SevenNet-l3i5 (machine-learned potential) run on La2CrAl3 (P63/mmc), molybdenum replacing chromium, 1 in 6 finished: substitution energy E_sub = -0.2 eV
HSE06 run on Ca2Cu3O5 (Cmmm), barium replacing calcium, 1 in 8 finished: substitution energy E_sub = 1.0 eV
MACE-MPA-0 (machine-learned potential) run on Y5Ir3 (P63/mcm), nickel replacing iridium, 1 in 12 finished: substitution energy E_sub = 1.2 eV
vdW-DF run on chalcopyrite CuAlS2 (I-42d), P substituting for Al, 1 in 8 (remark: doubtful: it includes the strain energy of another functional's geometry) finished: substitution energy E_sub = 4.2 eV
rMS-RPBEl run on gamma-molybdenum monocarbide, zirconium replacing molybdenum, 1 in 18 (remark: doubtful: it includes the strain energy of another functional's geometry) finished: substitution energy E_sub = 0.8 eV
GAM run on In2Al2N3Sb (Pm), carbon replacing nitrogen (site 3 of 6), 1 in 12 (remark: doubtful: it includes the strain energy of another functional's geometry) finished: substitution energy E_sub = 1.7 eV
PBEsol run on WMo2Ge3Si3 (Cm), vanadium replacing molybdenum (next to 6 Ge and 4 Si), 1 in 6 finished: substitution energy E_sub = 0.1 eV
HSE06 run on mercury(II) selenide (HgSe) (P42/mnm), indium replacing mercury, 1 in 16 (remark: doubtful: it includes the strain energy of another functional's geometry) finished: substitution energy E_sub = -0.4 eV
MACE-MPA-0 (machine-learned potential) run on Mo2SSeTe2, Cl substituting for Se in a sheet, 1 in 6 finished: substitution energy E_sub = 0.1 eV
r²SCAN+rVV10 run on lead tetroxide (Pb3O4) (Pbam), beryllium replacing lead (site 2 of 2), 1 in 12 finished: substitution energy E_sub = -1.6 eV
PBEsol run on L11 PdAg (R-3m), In substituting for Pd, 1 in 16 (remark: doubtful) finished: substitution energy E_sub = -1.1 eV
optB88-vdW run on NiAu2In (P4/mmm), platinum replacing gold, 1 in 16 (remark: doubtful: it includes the strain energy of another functional's geometry) finished: substitution energy E_sub = -0.5 eV
r2SCAN run on MgSiO3 post-perovskite (Cmcm), Ag substituting for Si, 1 in 6 finished: substitution energy E_sub = 10.2 eV
PBEsol run on Mn2CoZn (P4mm), iridium replacing cobalt, 1 in 8 (remark: doubtful) finished: substitution energy E_sub = -0.2 eV
PBEsol run on A15 V3Au (Pm-3n), Fe substituting for Au, 1 in 8 finished: substitution energy E_sub = -0.6 eV
mBEEF run on potassium manganese trichloride (KMnCl3) (I4/mcm), oxygen replacing chlorine (2-fold site), 1 in 24 (remark: doubtful: it includes the strain energy of another functional's geometry) finished: substitution energy E_sub = 0.9 eV
SevenNet-l3i5 (machine-learned potential) run on AgAlSnSe4 (Imma), phosphorus replacing selenium (next to 1 Ag, 2 Al and 1 Sn), 1 in 16 finished: substitution energy E_sub = 1.1 eV
optPBE-vdW run on InGaSe3 (P21/m), magnesium replacing indium, 1 in 8 finished: substitution energy E_sub = -0.8 eV
r2SCAN run on H2MnPCO6 (C2/m), As substituting for P, 1 in 4 (remark: doubtful) finished: substitution energy E_sub = 3.9 eV
BEEF-vdW run on Ti2CN (P3m1), tin replacing titanium (site 1 of 6), 1 in 24 (remark: doubtful: it includes the strain energy of another functional's geometry) finished: substitution energy E_sub = 6.4 eV
PBEsol run on Ru2B3 (P63/mmc), tantalum replacing ruthenium, 1 in 16 finished: substitution energy E_sub = 0.4 eV
r²SCAN+rVV10 run on Ru2PtNiAl4 (P4/mmm), Co substituting for Ni, 1 in 4 finished: substitution energy E_sub = 0.4 eV
SCAN+rVV10 run on 6H-SiC (P63mc), Be substituting for Si (site 3 of 3), 1 in 24 (remark: doubtful: it includes the strain energy of another functional's geometry) finished: substitution energy E_sub = 3.8 eV
r²SCAN+D3(BJ)-ATM run on NbSe2Br2 (C2/m), tellurium replacing selenium (site 1 of 2), 1 in 20 (remark: doubtful: it includes the strain energy of another functional's geometry) finished: substitution energy E_sub = 0.5 eV